Simulation summary

## V4NbGa3 (I4/mmm)
DFT (PBEsol) results
cell volume V (16 atoms): 224.2 Å³

## alpha-MoB2 (P6/mmm)
revTPSS results
cell volume V: 26.05 Å³
number of formula units Z: 1

## MnP-type RhSb
DFT (PBEsol) results
cell volume V: 145.8 Å³
number of atoms in the cell: 8
volume per atom: 18.22 Å³

## 2H-barium cobaltite
r2SCAN meta-GGA results
cell volume V: 130.4 Å³
number of formula units Z: 2
volume per atom: 13.04 Å³

## ZnHg6S2Se5 (R3m)
PET-OMAD-S (machine-learned potential) results
cell volume V (hexagonal axes, Z = 3): 1127 Å³

## SiGe (I-4m2)
PET-OMAD-S (machine-learned potential) results
cell volume V (4 atoms): 66.52 Å³
volume per atom: 16.63 Å³

## HgZnAg8Sr2 (P-6m2)
DFT (PBEsol) results
cell volume V: 251.6 Å³
number of formula units Z: 1
volume per atom: 20.97 Å³

## Hf4MnFe3 (P4/mmm)
PET-OMat-S (machine-learned potential) results
cell volume V (8 atoms): 123.6 Å³
volume per atom: 15.44 Å³

## Ti2Si5 (Pmma)
r2SCAN meta-GGA results
cell volume V: 631.7 Å³
number of atoms in the cell: 42
volume per atom: 15.04 Å³

## TiPaTlO5 (C2/c)
r2SCAN meta-GGA results
cell volume V (32 atoms): 554.2 Å³

## GaDyH4F2 (I4/mmm)
SevenNet-0 (machine-learned potential) results
cell volume V: 246.0 Å³
number of formula units Z: 2

## potassium hexachlorotungstate(IV) (Fm-3m)
MACE-MPA-0 (machine-learned potential) results
cell volume V (36 atoms): 1036 Å³

## Sn3Na2Br8 (P-4m2)
r²SCAN+rVV10 results
cell volume V: 417.4 Å³
number of formula units Z: 1

## Pb2OBr2 (Cmmm)
DFT (PBE) results
cell volume V (10 atoms): 273.3 Å³

## InIr5Mg6 (Cmmm)
r2SCAN meta-GGA results
cell volume V (24 atoms): 371.5 Å³

## NbTiS4 (Cmmm)
DFT (PBEsol) results
cell volume V: 232.2 Å³
number of atoms in the cell: 12
volume per atom: 19.35 Å³